DFT results

Crystal & Space group & Method & Result \\
\hline
Pd$_5$BaAs$_3$ & Cmcm & DFT-r2SCAN & ⟨q$_{Bader}$⟩(Ba) 1.35 e; ⟨q$_{Bader}$⟩(Pd) -0.17 e; ⟨q$_{Bader}$⟩(As) -0.17 e \\
Ba$_3$OTe$_2$ & Pnma & r2SCAN+rVV10 & ⟨q$_{Bader}$⟩(Ba) 1.42 e; ⟨q$_{Bader}$⟩(O) -1.44 e; ⟨q$_{Bader}$⟩(Te) -1.41 e \\
SnGa$_3$Au$_4$La$_2$ & P$\bar{4}$m2 & DFT-r2SCAN & ⟨q$_{Bader}$⟩(La) 1.65 e; ⟨q$_{Bader}$⟩(Au) -1.12 e; ⟨q$_{Bader}$⟩(Ga) 0.29 e; ⟨q$_{Bader}$⟩(Sn) 0.32 e \\
ZnPt$_3$Pd$_3$ & P6$_3$/m & DFT-r2SCAN & ⟨q$_{Bader}$⟩(Pd) -0.04 e; ⟨q$_{Bader}$⟩(Pt) -0.18 e; ⟨q$_{Bader}$⟩(Zn) 0.65 e \\
Sc5Rh6Ga & Immm & DFT-r2SCAN & ⟨q$_{Bader}$⟩(Sc) 1.57 e; ⟨q$_{Bader}$⟩(Rh) -1.35 e; ⟨q$_{Bader}$⟩(Ga) 0.27 e \\
U$_2$CeCs$_2$Se$_6$ & C2/m & r2SCAN+rVV10 & ⟨q$_{Bader}$⟩(Cs) 0.80 e; ⟨q$_{Bader}$⟩(Ce) 1.80 e; ⟨q$_{Bader}$⟩(U) 1.93 e; ⟨q$_{Bader}$⟩(Se) -1.21 e \\
La$_2$Ge$_5$ & Cmmm & DFT-r2SCAN & ⟨q$_{Bader}$⟩(La) 1.46 e; ⟨q$_{Bader}$⟩(Ge) -0.58 e \\
SnGa$_2$La$_8$ & C2/m & DFT-r2SCAN & ⟨q$_{Bader}$⟩(La) 0.62 e; ⟨q$_{Bader}$⟩(Ga) -1.62 e; ⟨q$_{Bader}$⟩(Sn) -1.75 e \\
Sn$_4$Au$_2$Rh & C2/m & DFT-r2SCAN & ⟨q$_{Bader}$⟩(Rh) -0.76 e; ⟨q$_{Bader}$⟩(Au) -0.84 e; ⟨q$_{Bader}$⟩(Sn) 0.61 e \\
In$_{10}$PtSe$_{10}$ & Pbam & r2SCAN+rVV10 & ⟨q$_{Bader}$⟩(Pt) -1.25 e; ⟨q$_{Bader}$⟩(In) 0.96 e; ⟨q$_{Bader}$⟩(Se) -0.83 e \\
Y$_2$CeCaN$_4$ & P2/m & DFT-r2SCAN & ⟨q$_{Bader}$⟩(Ca) 1.45 e; ⟨q$_{Bader}$⟩(Ce) 1.96 e; ⟨q$_{Bader}$⟩(Y) 1.98 e; ⟨q$_{Bader}$⟩(N) -1.84 e \\
AuPd$_4$Ti$_4$ & I4/mmm & DFT-r2SCAN & ⟨q$_{Bader}$⟩(Ti) 1.05 e; ⟨q$_{Bader}$⟩(Pd) -0.83 e; ⟨q$_{Bader}$⟩(Au) -0.71 e \\
La$_6$Ge$_2$PS$_3$ & C2/m & r2SCAN+rVV10 & ⟨q$_{Bader}$⟩(La) 1.63 e; ⟨q$_{Bader}$⟩(Ge) -1.82 e; ⟨q$_{Bader}$⟩(P) -1.79 e; ⟨q$_{Bader}$⟩(S) -1.45 e \\
Ga$_2$Y$_4$Si$_5$ & P2/m & DFT-r2SCAN & ⟨q$_{Bader}$⟩(Y) 1.60 e; ⟨q$_{Bader}$⟩(Ga) -0.82 e; ⟨q$_{Bader}$⟩(Si) -0.95 e \\
Ni$_7$Te$_6$O$_{18}$Cl$_2$ & R$\bar{3}$ & r2SCAN+U & ⟨q$_{Bader}$⟩(Ni) 1.35 e; ⟨q$_{Bader}$⟩(Te) 2.32 e; ⟨q$_{Bader}$⟩(Cl) -0.67 e; ⟨q$_{Bader}$⟩(O) -1.22 e \\
Sc$_4$PS$_4$ & I4/m & DFT-r2SCAN & ⟨q$_{Bader}$⟩(Sc) 1.77 e; ⟨q$_{Bader}$⟩(P) -1.51 e; ⟨q$_{Bader}$⟩(S) -1.39 e \\